{"formula": "Nb3SI4Cl3", "sg": "P3m1, #156", "xc": "r2SCAN+rVV10", "unit cell volume [Å³]": 305.0, "number of formula units Z": 1, "volume per atom [Å³]": 27.73}
{"formula": "Sn3AgHf5", "sg": "P63/mcm, #193", "xc": "DFT-PBEsol", "volume of the unit cell (Z = 2) [Å³]": 369.5}
{"formula": "Al3PAsSb", "sg": "P3m1", "xc": "rev-vdW-DF2", "cell volume V [Å³]": 147.3, "number of atoms in the cell": 6}
{"formula": "LiTaSe3", "sg": "C2", "xc": "r2SCAN+rVV10", "volume of the unit cell [Å³]": 452.6, "number of formula units Z": 4}
{"formula": "Bi2SnCd", "sg": "P4/mmm, #123", "xc": "rVV10", "conventional cell volume [Å³]": 120.6, "number of formula units Z": 1}
{"formula": "CuNi", "sg": "Pm-3m, #221", "xc": "DFT-PBEsol", "unit-cell volume (Z = 1) [Å³]": 21.69}
{"formula": "MoP", "sg": "I41md, #109", "xc": "PET-OMAD-S (machine-learned potential)", "unit cell volume (8 atoms) [Å³]": 113.2}
{"formula": "Cr10MnCu", "sg": "C2/m", "xc": "DFT (r2SCAN)", "remark": "doubtful", "volume of the conventional unit cell (24 atoms) [Å³]": 316.3, "volume per atom [Å³]": 13.18}
{"formula": "Zn3HgMgS5", "sg": "R3m, #160", "xc": "PET-OMat-S (machine-learned potential)", "unit cell volume (hexagonal axes) [Å³]": 661.1, "number of formula units Z": 3, "volume per atom [Å³]": 22.04}
{"formula": "Cd6S3Se2Te", "sg": "P3m1", "xc": "HISS", "unit cell volume [Å³]": 332.3, "number of formula units Z": 1}
{"formula": "Sn2SbCl", "sg": "R-3m", "xc": "DFT (r2SCAN)", "cell volume V (hexagonal axes) [Å³]": 361.1, "number of atoms in the cell": 12}
{"formula": "Pt8TaZr", "sg": "Cmmm, #65", "xc": "DFT (r2SCAN)", "cell volume (Z = 2) [Å³]": 319.3}
{"formula": "Ac4Cu2Te3", "sg": "C2/m", "xc": "DFT (r2SCAN)", "volume of the unit cell [Å³]": 594.2, "number of atoms in the cell": 18}
{"formula": "Tc3GaCu3YO12", "sg": "R-3, #148", "xc": "r2SCAN+U", "unit cell volume (hexagonal axes, 60 atoms) [Å³]": 625.8}
{"formula": "MnCuOSe", "sg": "Pmmn, #59", "xc": "HSE06+D3", "unit-cell volume (8 atoms) [Å³]": 117.1, "volume per atom [Å³]": 14.64}
{"formula": "ZnLuKSe3", "sg": "Cmcm, #63", "xc": "r2SCAN+rVV10", "volume of the conventional unit cell (24 atoms) [Å³]": 622.1}